Simulation summary

* amorphous S62Sb5Si23Te10: r2SCAN+rVV10 (remark: a learned potential made the glass; its conductivities tend to be high) glass-limit thermal conductivity at 300 K from Cahill's formula 0.30 W/(m·K), high-temperature k_min from the Cahill model 0.30 W/(m·K), longitudinal sound velocity 2.52 km/s, shear wave velocity 1.30 km/s
* AlPSe2S2 in P222: r2SCAN+rVV10 me* along a 1.0 m_e, electron effective mass along the b axis 1.2 m_e, electron effective mass along the c axis 3.9 m_e
* Ca2SeI2 in R-3m, (0001) surface: HSE06, as a correction to r2SCAN+rVV10 E_vac − E_VBM (HSE06) 6.93 eV, electron affinity χ of the lowest-energy surface calculated with HSE06 3.31 eV
* Na5Nd4Au(BO3)6 in #8: HSE06 (remark: 4f levels left out) theoretical minimum direct band gap 4.90 eV
* CrPt9Ga2 in P4/mmm: r2SCAN saturation magnetization 0.18 T, spin polarization at EF 34 %
* GaPAs (63.6% As) in #216, random-alloy phase: HSE06 theoretical band gap including spin-orbit coupling 1.76 eV, theoretical band gap bowing parameter 0.15 eV
* La4O4Se2S in #38, at T = 300 K: r2SCAN lattice contribution to the thermal conductivity along a within one grain of size 100 nm 3.2 W/(m·K), κL ∥ b (within one 100 nm grain) 4.5 W/(m·K), c-axis lattice thermal conductivity of a single 100 nm grain 1.4 W/(m·K)
* Ca5Au3 in I4/mcm, (105) surface: r2SCAN (remark: perhaps lowered by a distortion) surface energy 0.67 J/m^2
* Mg6IrPt2 in #164: r2SCAN intensity reflection coefficient at 450 nm 57 %, intensity reflection coefficient at 550 nm 62 %, intensity reflection coefficient at 633 nm 63 %, intensity reflection coefficient at 650 nm 63 %
* Sc2Al2C3 in #166: r2SCAN E_form -0.60 eV/atom
* Al2BP3 in #156, external pressure of 3 GPa: PBEsol lowest Γ-point phonon frequency excluding acoustic modes (imaginary reported as negative) 81.86 cm-1, direction-averaged lattice contribution to the thermal conductivity at 300 K 34.08 W/(m·K), basal-plane (⊥ c) lattice thermal conductivity at T = 300 K 35.85 W/(m·K), κph ∥ c at 300 K 30.54 W/(m·K), lattice thermal conductivity (κxx + κyy + κzz)/3 at 300 K with one isotope per element 34.26 W/(m·K)
* Rb2LiPS4 in Fddd: r2SCAN + SOC spin splitting of the valence band 0.00 meV, k-linear spin-splitting coefficient of the valence band 0.00 eV Å, magnitude of the conduction-band spin splitting 0.00 meV, conduction-band spin-splitting coefficient α 0.00 eV Å
* Sr2RhIrGa4 in Amm2: r2SCAN bare plasma frequency ωpl 4.37 eV, root-mean-square Fermi velocity 5.79 ×10⁵ m/s, ρ·λ 16.2 ×10⁻¹⁶ Ω m², min. plasma freq. 2.74 eV, plasma frequency along the direction where it is highest 5.29 eV, resistivity–mean free path product along the best axis 11.7 ×10⁻¹⁶ Ω m²
* Sr2SeTe in #129: LDA theoretical smallest direct gap 1.774 eV
* Sn2Ge4SiC in Fmm2, +2.4% uniaxial strain along [001]: SevenNet-0 (machine-learned potential) (remark: doubtful: it relaxed to a cell whose proportions differ from the given one's by over 8%) lowest Γ-point phonon frequency excluding acoustic modes (imaginary reported as negative) 58.03 cm-1
* Ni4Ga3Al in #146: r2SCAN Al 3p electron count per atom (filled states) 2.3, mean energy of the filled aluminum 3p states measured from the Fermi level -4.25 eV